DFT results

SrAl2P2 [P63/mmc] was studied in PET-OMAD-S (machine-learned potential), where its S_298.15 equals 132.40 J/(mol K).

Within r2SCAN, Be2MgN2 [P-3m1, #164] is found to have a S_298.15 of 42.055 J/(mol K).